We ran DFT-PBEsol on Mg2SiS4 in I-42m, no. 121 and found that its cell volume (Z = 2) is 321.9 Å³.
We ran DFT-PBEsol on Y2PtAu in Amm2, no. 38 and found that its cell volume (8 atoms) is 178.0 Å³.
We ran DFT-PBE on PbSi3C2Ge2 in Cmm2, no. 35 and found that its unit cell volume is 277.7 Å³ and its number of formula units Z is 2.
We ran DFT-r2SCAN on K2PdSe2 in Immm, no. 71 and found that its unit cell volume is 271.1 Å³ and its number of formula units Z is 2.
We ran DFT-r2SCAN on TlYTe2O8 in C2/c and found that its cell volume V (Z = 4) is 640.3 Å³ and its volume per atom is 13.34 Å³.
When cubic perovskite CsMnF3 is calculated with DFT (LDA) (remark: not the ground state), the unit cell volume (Z = 1) is 75.53 Å³ and the volume per atom is 15.11 Å³.
We ran DFT-PBE on monoclinic Cu6Sn5 and found that its unit-cell volume is 808.7 Å³, its number of atoms in the cell is 44 and its volume per atom is 18.38 Å³.
We ran r²SCANh on Ag16InGa7Al8S32 in I-4 and found that its conventional cell volume is 2756 Å³ and its number of formula units Z is 2.
When AuCu3 in P63/mmc is calculated with mBEEF, the volume of the conventional unit cell is 102.0 Å³ and the number of formula units Z is 2.
We ran DFT-HSE06 on MgGeTeO6 in P312, no. 149 and found that its conventional cell volume is 97.29 Å³ and its number of formula units Z is 1.
When ScYTa2O8 in C2, no. 5 is calculated with DFT-r2SCAN, the cell volume is 279.0 Å³ and the number of atoms in the cell is 24.
We ran DFT-HSE06 on TaVN2 in P321 and found that its unit cell volume is 122.8 Å³ and its number of atoms in the cell is 12.
We ran DFT-PBEsol on rock-salt VC in Fm-3m, no. 225 and found that its unit cell volume (Z = 4) is 70.49 Å³.
When NiTcI6 in P42/m is calculated with r²SCAN+rVV10, the volume of the unit cell is 574.6 Å³ and the number of atoms in the cell is 16.
When Y2MnIr3Si4 in P-4m2, no. 115 is calculated with DFT-r2SCAN, the volume of the conventional unit cell (10 atoms) is 166.8 Å³.
When CsKF2 in P4/mmm is calculated with PET-MAD-S 1.6+D3(BJ) (machine-learned potential), the conventional cell volume is 92.79 Å³ and the number of formula units Z is 1.
When AgCu2SbS4 in I-42m, no. 121 is calculated with N12, the unit cell volume is 326.5 Å³ and the number of formula units Z is 2.
We ran DFT-PBEsol on Au2Ag2SnBi in Cmcm, no. 63 and found that its cell volume is 494.3 Å³, its number of formula units Z is 4 and its volume per atom is 20.60 Å³.
When VNbC2 in P-6m2, no. 187 is calculated with MS2, the cell volume V (4 atoms) is 40.16 Å³.
We ran DFT-r2SCAN on Ca3Cd2Ga in P-3m1, no. 164 and found that its cell volume V (6 atoms) is 159.4 Å³.
When In2O in Pn-3m, no. 224 is calculated with SevenNet-l3i5 (machine-learned potential), the conventional cell volume is 144.3 Å³ and the number of formula units Z is 2.
We ran DFT-r2SCAN on zinc-blende InAs and found that its cell volume (8 atoms) is 228.0 Å³.
We ran DFT-r2SCAN on Ta3NbC4 in Cmmm, no. 65 and found that its cell volume V is 178.4 Å³ and its number of atoms in the cell is 16.
We ran PET-OMat-S (machine-learned potential) on Al4PAs2Sb in Amm2, no. 38 and found that its cell volume V is 390.9 Å³, its number of atoms in the cell is 16 and its volume per atom is 24.43 Å³.